We ran r2SCAN, of the electrons alone on orthorhombic cesium strontium chloride (#62) and found that its Δn is 0.004 and its index of refraction is 1.586.